First-principles data

- Cs2PbSeSO8 in R3m, #160: r2SCAN (remark: doubtful: the cell and its end members may not have kept one structure) mixing energy relative to Cs2PbSe2O8 and Cs2PbS2O8 in the R-3m structure 2.951 meV atom⁻¹